[DFT (r2SCAN)] AuScGeS₃ [Cmcm, no. 63]: shear modulus μ = 29.4 GPa, elastic modulus = 75.2 GPa, Poisson ratio (ν) = 0.28, density = 5.45 g/cm3, bulk modulus B = 52.6 GPa, universal anisotropy index A^U = 1.4
[r2SCAN+rVV10] tetragonal Y₂Ge₂O₇(001) on tetragonal HgCdTe₂(001) [zincblende (100)]: shortest film–substrate distance = 2.35 angstrom
[DFT (PBEsol)] ScHfN₂ [R3̄m, no. 166]: lowest optical phonon frequency at Γ (imaginary shown as negative) = 186.5 cm-1, phonon contribution to the basal-plane electrical resistivity at 300 K = 9.843 micro-ohm cm, phonon contribution to the c-axis resistivity at 300 K = 9.884 micro-ohm cm, λ = 0.405, electron mean free path (EMFP) at 300 K = 10.71 nm
[r2SCAN+rVV10] (NH₄)₂CO₃·H₂O [Pnma, no. 62]: CBM effective mass = 0.63 mₑ
[r2SCAN+rVV10] cubic TiN(100) on orthorhombic TcP₃(100): shortest film–substrate distance = 2.55 angstrom, interfacial dipole energy = -1.85 eV
[r2SCAN+D4] In₈P₄As₃Sb [P3m1, no. 156], neutral indium antisite on the phosphorus site (InP) (site 4 of 4), 48-atom supercell, referenced to the pure elements (remark: doubtful: it includes the strain energy of another functional's geometry): E_f = 2.1 eV
[DFT (r2SCAN)] YSc₂Cu [Cmcm, no. 63] (remark: metallic, and in good metals electrons carry most of the heat): Pugh's ductility index (B/G) = 2.13, longitudinal sound velocity = 4.80 km s⁻¹, transverse speed of sound = 2.58 km s⁻¹, Debye-averaged speed of sound = 2.88 km s⁻¹, TD = 301 K, lower limit of lattice thermal conductivity = 0.68 W/(m·K)
[DFT (r2SCAN)] SrPd₂GaGe [P4/nmm, no. 129]: ħω_p = 5.06 eV, RMS Fermi velocity = 6.07 ×10⁵ m/s, product of electrical resistivity ρ and carrier mean free path λ = 12.1 ×10⁻¹⁶ Ω m², ωp,min = 4.03 eV, largest principal value of ωp = 5.50 eV, ρλ along the most favorable axis = 10.0 ×10⁻¹⁶ Ω m²
[MACE-MPA-0 (machine-learned potential)] Fe₃Pt₆MnNi₂ [C2/m, no. 12] (remark: not the ground state): volume = 14 Å³/atom
[DFT (r2SCAN)] La₃CrAl₃Ge₂ [P6̄2m, no. 189]: EFG Vzz (Ge) = -11.6 ×10²¹ V/m², Ge-site field-gradient asymmetry parameter = 0.00, magnitude of CQ(Ge) = 55.0 MHz, Ge NQR frequency ν_NQR (highest line) = 9.16 MHz
[DFT (r2SCAN)] V₇Fe [I4/mmm, no. 139]: DOS(EF) = 1.04 per eV per atom
[r2SCAN+rVV10] Tl₂Y₂PaSe₆ [C2/m, no. 12]: volume = 31 Å³/atom
[r2SCAN with HSE06 band edges] Au3SnP7 [P21/m], As on P's site, site 2e at 0.26 0.25 0.71, in the growth that favours it most: defect formation energy at the valence band maximum (q = 0) = 0.14 eV
[r2SCAN+U] CsIn₂NpBr₆ [R3, no. 146]: mean net atomic charge of Cs from Bader analysis = 0.87 e, mean net atomic charge of In from Bader analysis = 0.75 e, mean net atomic charge of Np from Bader analysis = 1.99 e, mean net atomic charge of Br from Bader analysis = -0.73 e
[DFT (r2SCAN)] Zr₃GeSi [Cmmm, no. 65]: shear modulus μ = 89.6 GPa, elastic modulus = 220 GPa, Poisson ratio (ν) = 0.23, density = 6.51 g/cm3, bulk modulus B = 133 GPa, universal anisotropy index A^U = 0.26
[DFT (r2SCAN)] La2CoSn4 [Amm2]: density = 7.25 g/cm3
[PET-OMat-S (machine-learned potential)] Ag₂CdSiS₃Te [Pm, no. 6]: ΔEf = -0.4 eV/atom
[DFT (r2SCAN)] GaGe [F4̄3m, no. 216], lattice parameters set to SnGe values: C44 = 11.74 GPa, νH = 0.300, longitudinal wave velocity of the polycrystalline aggregate = 2.569 km s⁻¹, transverse sound velocity vt of the polycrystalline aggregate = 1.373 km s⁻¹, Debye characteristic temperature from elastic data = 149.1 K
[r2SCAN+rVV10] amorphous C36Si29H26N9 at 1.934 g/cm³ (remark: a learned potential made the glass): isotropic pressure = -3.1 GPa
[DFT (r2SCAN)] beta-LiUO₂(AsO₄) [P1̄, no. 2]: number of electrons in occupied 6d states per U atom = 1.7, uranium 6d band centre (filled states only, valence band top at zero) = -3.10 eV, number of electrons in occupied 5f states per U atom = 2.6, uranium 5f band centre (filled states only, valence band top at zero) = -1.56 eV, number of electrons in occupied 4s states per As atom = 0.6, arsenic 4s band centre (filled states only, valence band top at zero) = -8.11 eV
[r2SCAN+rVV10] face-centered cubic Th(111) on rhombohedral Bi₂Te₂Se(0001): shortest film–substrate distance = 2.99 angstrom, interfacial dipole energy = -0.723 eV
[hybrid DFT (HSE06)] M-type LuTaO₄, interstitial tantalum (Taᵢ): (5+/3+) defect level above the top of the valence band = 3.16 eV, (5+/3+) defect level below the bottom of the conduction band = 2.56 eV, (3+/2+) defect level above the top of the valence band = 3.59 eV, (3+/2+) defect level below the bottom of the conduction band = 2.13 eV, (2+/1+) defect level above the top of the valence band = 3.63 eV, (2+/1+) defect level below the bottom of the conduction band = 2.09 eV
[DFT (r2SCAN)] Y₃MgIr₂PdZn₂ [Amm2, no. 38]: elastic constant C11 = 133 GPa, elastic constant C12 = 94.7 GPa, elastic constant C13 = 92.9 GPa, elastic constant C22 = 143 GPa, elastic constant C23 = 71.8 GPa, elastic constant C33 = 146 GPa
[hybrid DFT (HSE06)] RbNdTe₂ [R3̄m, no. 166], free holes: S (900 K, doping 1e+18 cm⁻³) = 651 μV K⁻¹, S (900 K, doping 1e+19 cm⁻³) = 453 μV K⁻¹, S (900 K, doping 1e+20 cm⁻³) = 259 μV K⁻¹, S (900 K, doping 1e+21 cm⁻³) = 99 μV K⁻¹
[r2SCAN+rVV10] Ti₃Ru₃P₂S [P6̄, no. 174]: density = 7.39 g/cm3, energy relative to competing phases = 94 meV per atom, cohesive energy = 6.03 eV/atom, DOS at EF = 0.39 per eV per atom
[PBEsol+D3] Al₂Ge [P6₃/mmc, no. 194]: lowest optical phonon frequency at Γ (imaginary shown as negative) = 37.20 cm-1
[DFT (r2SCAN)] Sc2GaN3 [Imm2]: density = 4.71 g/cm3, energy relative to competing phases = 258 meV per atom, cohesive energy = 5.62 eV/atom
[r2SCAN+rVV10] tetragonal TiAlN₂(001) [rock salt (100)] on hexagonal PdTe(101̄0): ideal work of separation = 1.70 J m⁻², shortest film–substrate distance = 2.45 angstrom, contact potential = -3.37 eV
[revTPSS] alpha-Fe₂O₃ (remark: in its own antiferromagnetic order): magnetic moment per atom = 0.0 μ_B/atom; vs experiment: saturation moment per atom 0.002 μB (α (hematite), in a saturating field, along perpendicular to [111], weak ferromagnetic moment of canted antiferromagnet)
[HISS] Ta3Mo2 [R-3m]: volume = 17 Å³/atom
[HSE06 with spin–orbit coupling] CuBeGaSe3 [Cm]: intrinsic Seebeck coefficient at 900 K with DOS scattering = -931 μV K⁻¹
[HISS+SOC] C2H4N2S2 [P21/c]: CBM effective mass = 1.20 mₑ